Simulation summary

We ran GGA-PBE on CsSbTe<sub>2</sub> [R-3m] and found that its calculated minimum direct energy gap is 1.19 eV.